Task: estimate the r²SCAN-L result for monoclinic Rh₃Te₄ (rhodium telluride) [C2/m, no. 12] (remark: doubtful: it includes the strain energy of another functional's geometry).
Answer: E_f -0.38 eV/atom

Task: estimate the r²SCAN+rVV10 result for Ba4N [P-1].
Answer: cohesive energy (E_coh) 3.08 eV/atom and ρ_calc 3.88 g/cc